stannite Cu2HgSiTe4 by r2SCAN+rVV10 -> total magnetic moment 0.00 μB per formula unit
Gd3Mn7Bi10 in R-3m by r2SCAN+rVV10 (remark: the magnetic order is undecided) -> net magnetic moment 48.8 μB/formula unit
LiBF4 in I-4 by r2SCAN+rVV10 -> magnetic moment per formula unit 0.00 μB
GdNiO3 in R-3c by PBEsol+SOC -> magnetic moment 7.22 μB/formula unit
PdAu in I41/amd by r2SCAN meta-GGA -> total spin moment per formula unit 0.00 μB
FeCu7 in Fm-3m by r2SCAN meta-GGA (remark: another spin order may be lower) -> magnetic moment per formula unit 2.95 μB
FeCr2Se4 in C2/m by PBEsol+SOC (remark: other calculations of this phase find no net moment) -> magnetic moment 5.94 μB/formula unit
CdGaAsSe in P3m1 by r2SCAN meta-GGA -> total magnetic moment 0.00 μB per formula unit
spinel ZnIn2S4 by HSE06+D3 -> net magnetic moment 0.00 μB per formula unit
Y6NiGaGe in Immm by r2SCAN meta-GGA -> magnetic moment 0.00 μB/formula unit
Mn5Ga2Sn in I4/mmm by r2SCAN meta-GGA (remark: the magnetic order is undecided) -> net magnetic moment 0.00 μB per formula unit
NiCu2Al6 in I4/mmm by r2SCAN meta-GGA -> total magnetic moment 0.00 μB per formula unit
Lu2Mn3Sb3O14 in C2/m by r2SCAN+U (remark: the magnetic order is undecided) -> net magnetic moment 4.00 μB/formula unit
Cr4GeS8 in I-4m2 by r2SCAN meta-GGA -> magnetic moment 0.00 μB/formula unit
Y2Mn3NiSi4 in P-4m2 by r2SCAN meta-GGA (remark: another spin order may be lower) -> total magnetic moment 8.35 μB per formula unit
NbNi3Zn2As3 in Imm2 by r2SCAN meta-GGA -> net magnetic moment 0.00 μB per formula unit